Calculated properties

PBEsol predicts that TiTaNbN3 (titanium tantalum niobium nitride) [P3m1] has a unit cell volume (Z = 1) of 60.69 Å³. r²SCAN+D3(BJ) predicts that C7H6N2O8 [C2] has a volume of the conventional unit cell (92 atoms) of 885.4 Å³ and a volume per atom of 9.624 Å³.